SmOCl in P4/nmm, at 600 K; DFT (r2SCAN); median speed of heat-carrying phonons along the highest-κ direction 2.2 km s⁻¹; median phonon scattering time for heat-carrying modes in the direction of best heat conduction 1.9 ps
Hg2Mo2O7 in No. 2, at 300 K; DFT (r2SCAN); median group speed of heat-carrying modes in the direction of poorest heat conduction 1.0 km s⁻¹; median lifetime of phonons carrying heat along the worst-conducting direction 9.9 ps
LiCrW2O8 in No. 15, at 300 K; r2SCAN+U; median group speed of heat-carrying modes in the direction of poorest heat conduction 2.2 km s⁻¹; median lifetime of phonons carrying heat along the worst-conducting direction 13 ps
Sr2BiGaSe5 in No. 36, at 600 K; r2SCAN+rVV10; median speed of heat-carrying phonons along the highest-κ direction 1.2 km s⁻¹; median phonon scattering time for heat-carrying modes in the direction of best heat conduction 3.2 ps
HfGeS3 in No. 62, at 300 K; r2SCAN+rVV10; median group speed of heat-carrying modes in the direction of poorest heat conduction 1.2 km s⁻¹; median lifetime of phonons carrying heat along the worst-conducting direction 40 ps
TmOI in P4/nmm, at 600 K; r2SCAN+rVV10; median group speed of heat-carrying modes in the direction of poorest heat conduction 1.2 km s⁻¹; median lifetime of phonons carrying heat along the worst-conducting direction 22 ps
Ca2Zn2As3 in No. 12, at 300 K; DFT (r2SCAN); median group speed of heat-carrying modes in the direction of poorest heat conduction 1.6 km s⁻¹; median lifetime of phonons carrying heat along the worst-conducting direction 9.2 ps
NaV(SO4)2 in No. 12, at 300 K; r2SCAN+U; thermal-conductivity-weighted median phonon group velocity 2.8 km s⁻¹
SbAsTe3 in No. 12, at 300 K; r2SCAN+rVV10; median group speed of heat-carrying modes in the direction of poorest heat conduction 1.0 km s⁻¹; median lifetime of phonons carrying heat along the worst-conducting direction 19 ps
NdMnSbO in P4/nmm, at 300 K; DFT (r2SCAN); median speed of heat-carrying phonons along the highest-κ direction 1.4 km s⁻¹; median phonon scattering time for heat-carrying modes in the direction of best heat conduction 11 ps
brannerite-type CdV2O6 in No. 12, at 600 K; DFT (r2SCAN); median group speed of heat-carrying modes in the direction of poorest heat conduction 1.9 km s⁻¹; median lifetime of phonons carrying heat along the worst-conducting direction 0.80 ps
TaSe3 in No. 11, at 300 K; r2SCAN+rVV10; median speed of heat-carrying phonons along the highest-κ direction 1.6 km s⁻¹; median phonon scattering time for heat-carrying modes in the direction of best heat conduction 19 ps
ZnMnSi2O6 in C2/c, at 300 K; r2SCAN+U; median group speed of heat-carrying modes in the direction of poorest heat conduction 2.6 km s⁻¹; median lifetime of phonons carrying heat along the worst-conducting direction 8.8 ps
PtGe2 in No. 58, at 300 K; DFT (r2SCAN); median speed of heat-carrying phonons along the highest-κ direction 2.0 km s⁻¹; median phonon scattering time for heat-carrying modes in the direction of best heat conduction 28 ps